Calculated properties

Task: estimate the r²SCAN result for TlP2IO8 [C2/m].
Answer: I quadrupolar coupling constant C_Q (absolute value) 244 MHz and maximum iodine nuclear quadrupole resonance (NQR) frequency 72.8 MHz

Task: estimate the r²SCAN result for NbMnNiPt [Pmmm].
Answer: Mn quadrupolar coupling constant C_Q (absolute value) 12.3 MHz, maximum manganese nuclear quadrupole resonance (NQR) frequency 3.63 MHz, electric field gradient (EFG) V_zz at nickel nuclei 1.11 ×10²¹ V/m², η of the EFG at Ni 0.45, Ni quadrupolar coupling constant C_Q (absolute value) 4.34 MHz and maximum nickel nuclear quadrupole resonance (NQR) frequency 2.24 MHz

Task: estimate the r²SCAN result for Sc4GeSe2S [P2/m].
Answer: S quadrupolar coupling constant C_Q (absolute value) 1.18 MHz and maximum sulfur nuclear quadrupole resonance (NQR) frequency 0.592 MHz

Q: What does r²SCAN give for ScNi2B2 [C2/c]?
A: The Ni quadrupolar coupling constant C_Q (absolute value) is 9.34 MHz, the maximum nickel nuclear quadrupole resonance (NQR) frequency is 5.39 MHz, the electric field gradient (EFG) V_zz at boron nuclei is 0.96 ×10²¹ V/m², the η of the EFG at B is 0.60, the B quadrupolar coupling constant C_Q (absolute value) is 0.943 MHz and the maximum boron nuclear quadrupole resonance (NQR) frequency is 0.499 MHz.

Task: estimate the r²SCAN result for LaZnIn3 [I-4m2].
Answer: Zn quadrupolar coupling constant C_Q (absolute value) 10.9 MHz and maximum zinc nuclear quadrupole resonance (NQR) frequency 3.27 MHz

Q: What does r²SCAN+rVV10 give for CsSrVSe4 [P2_1/m]?
A: The Sr quadrupolar coupling constant C_Q (absolute value) is 29.8 MHz, the maximum strontium nuclear quadrupole resonance (NQR) frequency is 4.76 MHz, the electric field gradient (EFG) V_zz at vanadium nuclei is -1.36 ×10²¹ V/m², the η of the EFG at V is 0.18, the V quadrupolar coupling constant C_Q (absolute value) is 1.71 MHz and the maximum vanadium nuclear quadrupole resonance (NQR) frequency is 0.365 MHz.

Q: What does r²SCAN give for RbCaPO4 [P2_1/m]?
A: The Ca quadrupolar coupling constant C_Q (absolute value) is 1.79 MHz, the maximum calcium nuclear quadrupole resonance (NQR) frequency is 0.384 MHz, the electric field gradient (EFG) V_zz at phosphorus nuclei is -0.95 ×10²¹ V/m² and the η of the EFG at P is 0.54.

Task: estimate the r²SCAN+rVV10 result for SrCaN [C2/m].
Answer: Ca quadrupolar coupling constant C_Q (absolute value) 1.56 MHz, maximum calcium nuclear quadrupole resonance (NQR) frequency 0.320 MHz, electric field gradient (EFG) V_zz at nitrogen nuclei 1.17 ×10²¹ V/m², η of the EFG at N 0.01, N quadrupolar coupling constant C_Q (absolute value) 0.580 MHz and maximum nitrogen nuclear quadrupole resonance (NQR) frequency 0.436 MHz

Q: What does r²SCAN+rVV10 give for Lu(OH)2Cl [P2_1/m]?
A: The Cl quadrupolar coupling constant C_Q (absolute value) is 10.9 MHz and the maximum chlorine nuclear quadrupole resonance (NQR) frequency is 5.66 MHz.

Task: estimate the r²SCAN result for CaHfGeO5 [C2/c].
Answer: Hf quadrupolar coupling constant C_Q (absolute value) 2616 MHz, maximum hafnium nuclear quadrupole resonance (NQR) frequency 552 MHz, electric field gradient (EFG) V_zz at germanium nuclei 2.62 ×10²¹ V/m², η of the EFG at Ge 0.83, Ge quadrupolar coupling constant C_Q (absolute value) 12.4 MHz and maximum germanium nuclear quadrupole resonance (NQR) frequency 1.94 MHz

Task: estimate the r²SCAN result for CaPd7Ge2 [I4/mmm].
Answer: Ge quadrupolar coupling constant C_Q (absolute value) 2.53 MHz and maximum germanium nuclear quadrupole resonance (NQR) frequency 0.422 MHz

Q: What does r²SCAN give for CuZn2F8 [C2/m]?
A: The Zn quadrupolar coupling constant C_Q (absolute value) is 5.63 MHz and the maximum zinc nuclear quadrupole resonance (NQR) frequency is 1.69 MHz.

Q: What does r²SCAN+rVV10 give for Rb3LiNp3Se8 [R-3m]?
A: The Li quadrupolar coupling constant C_Q (absolute value) is 0.025 MHz and the maximum lithium nuclear quadrupole resonance (NQR) frequency is 0.013 MHz.

Q: What does r²SCAN+U give for Cu3Ni(OH)6Br2 [R-3m]?
A: The Ni quadrupolar coupling constant C_Q (absolute value) is 1.45 MHz, the maximum nickel nuclear quadrupole resonance (NQR) frequency is 0.734 MHz, the electric field gradient (EFG) V_zz at oxygen nuclei is 7.65 ×10²¹ V/m², the η of the EFG at O is 0.68, the O quadrupolar coupling constant C_Q (absolute value) is 4.73 MHz and the maximum oxygen nuclear quadrupole resonance (NQR) frequency is 1.32 MHz.

Task: estimate the r²SCAN+rVV10 result for Cs2KAlP2 [Ibam].
Answer: K quadrupolar coupling constant C_Q (absolute value) 6.81 MHz, maximum potassium nuclear quadrupole resonance (NQR) frequency 3.46 MHz, electric field gradient (EFG) V_zz at aluminum nuclei -0.39 ×10²¹ V/m², η of the EFG at Al 0.54, Al quadrupolar coupling constant C_Q (absolute value) 1.38 MHz and maximum aluminum nuclear quadrupole resonance (NQR) frequency 0.395 MHz

Task: estimate the r²SCAN result for Na3Ca2RuO6 [C2/m].
Answer: Ru quadrupolar coupling constant C_Q (absolute value) 20.5 MHz and maximum ruthenium nuclear quadrupole resonance (NQR) frequency 6.07 MHz